formula & space group & system & functional & mean tensile surface stress (τ$_{11}$ + τ$_{22}$)/2 [N/m] \\
\hline
BLaMn$_2$Si$_2$ (001) & P4/mmm, No. 123 & top layer half a layer of La, then Si & DFT-r2SCAN & 1.3 \\
O$_4$VW (010) & Cmmm, No. 65 & top layer O, then VWO$_2$ & DFT-r2SCAN & -0.4 \\
AgBa (100) & Pnma, No. 62 & top layer Ba, then Ag & DFT-r2SCAN & 0.7 \\
AgNiF3 & Cmcm & (130) surface, ending in Ag over F & r²SCAN+U & 1.3 \\
Al$_4$CuGaSe$_8$ (001) & P$\bar{4}$2m, No. 111 & top layer half a layer of Cu, then 2 Se & DFT-r2SCAN & 0.1 \\
Pt$_2$Si$_2$Y$_3$ (021) & Cmcm, No. 63 & top layer half a layer of Pt, then Y & DFT-r2SCAN & 1.3 \\
Ba$_2$PSbZn (100) & P2$_1$/m, No. 11 & top layer P, then Ba & r²SCAN+rVV10 & 0.8 \\
α-HIO$_3$ (100) & - & top layer O, then H, I and O & r²SCAN+rVV10 & 0.0 \\